First-principles data

When (C4H4N2)(C6H2O2F4) in P-1 is calculated with r2SCAN+rVV10, the volume of the conventional unit cell (24 atoms) is 239.3 Å³.
When As16 Be8 Hf1 Sn7 in I-4 is calculated with r2SCANh, the volume of the conventional unit cell (64 atoms) is 1416 Å³ and the volume per atom is 22.12 Å³.
When Au2 Mn1 Pt1 in P4/mmm is calculated with DFT (LDA) (remark: not the ground state), the unit cell volume is 61.34 Å³, the number of atoms in the cell is 4 and the volume per atom is 15.34 Å³.
We ran DFT-r2SCAN on Ir2 Si1 in R-3m and found that its unit cell volume (hexagonal axes, 18 atoms) is 266.0 Å³ and its volume per atom is 14.78 Å³.
We ran PET-MAD-S 1.6 (machine-learned potential) on Pt5 Ru1 in C2/m and found that its unit cell volume is 180.1 Å³ and its number of atoms in the cell is 12.
We ran PET-MAD (a learned potential that was trained on r2SCAN), at its own relaxed structure and not DFT's on L21 Rh2CuSn and found that its unit cell volume is 233.3 Å³ and its number of atoms in the cell is 16.
We ran DFT-PBEsol on gold (Au) in Fm-3m and found that its cell volume V is 68.00 Å³ and its number of atoms in the cell is 4.
When Hf3 O2 Sn3 in P-62m is calculated with DFT-PBEsol, the cell volume is 154.8 Å³ and the number of formula units Z is 1.
We ran PET-OMat-S (machine-learned potential) on HfNb2Si2C5 in R3m and found that its unit-cell volume (hexagonal axes) is 396.3 Å³ and its number of atoms in the cell is 30.
We ran SevenNet-0 (machine-learned potential) on Mn2 Nb3 Pd1 in P4/mmm and found that its cell volume (Z = 1) is 92.28 Å³.
When zinc blende ZnSe is calculated with Stillinger-Weber (force field), the cell volume V is 182.2 Å³ and the number of formula units Z is 4.
When Mo1 N2 Ti1 in P-6m2 is calculated with CHGNet 0.3.0 (machine-learned potential), the volume of the unit cell (4 atoms) is 39.86 Å³ and the volume per atom is 9.964 Å³.
When Pd2 Pt1 in I4/mmm is calculated with DFT-PBEsol, the unit cell volume is 87.57 Å³ and the number of formula units Z is 2.
When Cu3 Ta1 Ti2 in Pmmm is calculated with DFT-PBEsol, the cell volume V (Z = 1) is 83.73 Å³ and the volume per atom is 13.95 Å³.
We ran DFT-r2SCAN on K1 Mo2 N16 Si8 Ta2 in Amm2 and found that its unit cell volume is 713.4 Å³ and its number of formula units Z is 2.
When Cu1 Sb2 Te2 Tl3 in P-4m2 is calculated with DFT-r2SCAN, the unit-cell volume is 276.0 Å³, the number of atoms in the cell is 8 and the volume per atom is 34.50 Å³.
When As1 Li1 Mn1 in P4/nmm is calculated with MACE-MPA-0 (machine-learned potential) (remark: not the ground state), the volume of the conventional unit cell (6 atoms) is 98.22 Å³ and the volume per atom is 16.37 Å³.
We ran DFT-r2SCAN on Be1 Cu4 Lu1 in P-6m2 and found that its cell volume (Z = 1) is 81.54 Å³ and its volume per atom is 13.59 Å³.
We ran DFT-r2SCAN on SrHf2CoP4 in C2/m and found that its volume of the unit cell (Z = 4) is 596.2 Å³.
When F6 Mn1 Pt1 in R-3 is calculated with DFT-r2SCAN, the unit-cell volume (hexagonal axes, Z = 3) is 318.0 Å³ and the volume per atom is 13.25 Å³.
We ran DFT-PBEsol on Al1 La3 in I4/mmm and found that its conventional cell volume (Z = 2) is 229.8 Å³.
We ran vdW-DF2 on cobalt orthosilicate (Co2SiO4) in Pnma and found that its unit cell volume (Z = 4) is 317.0 Å³ and its volume per atom is 11.32 Å³.
When Hg3Cd5S7Se in P3m1 is calculated with DFT-r2SCAN, the unit cell volume is 418.3 Å³ and the number of formula units Z is 1.
When Co4 Fe6 Mn3 Ni2 in P-1 is calculated with DFT-PBEsol (remark: doubtful), the cell volume V is 154.5 Å³, the number of formula units Z is 1 and the volume per atom is 10.30 Å³.
When Cu1 Rh1 in Cm is calculated with DFT-PBE, the volume of the unit cell (Z = 8) is 211.6 Å³ and the volume per atom is 13.22 Å³.
When Ge1 Ni4 Si1 in C2/m is calculated with DFT-PBEsol, the volume of the conventional unit cell is 151.0 Å³ and the number of formula units Z is 2.
When Ge2 Nb1 Si2 W1 in P4mm is calculated with PET-MAD-S 1.6 (machine-learned potential), the unit-cell volume is 88.32 Å³ and the number of atoms in the cell is 6.
When Zr2O(PO4)2 in I4/m is calculated with DFT-r2SCAN, the cell volume V is 540.5 Å³ and the number of atoms in the cell is 26.
We ran rigid-ion Morse (force field) on scandium oxyorthosilicate (Sc2SiO5) in I41/amd and found that its volume of the unit cell is 395.2 Å³ and its number of formula units Z is 4.
When LaRe2Si2 in Imma is calculated with DFT-r2SCAN, the unit cell volume (Z = 4) is 370.6 Å³.
We ran OFR2 on Al1 O6 Sc1 Y2 in C2/m and found that its unit cell volume (Z = 2) is 224.0 Å³ and its volume per atom is 11.20 Å³.
We ran PET-MAD-S 1.6+D3(BJ) (machine-learned potential) on At2 Cd1 in P42/nmc and found that its cell volume V is 255.7 Å³, its number of formula units Z is 2 and its volume per atom is 42.62 Å³.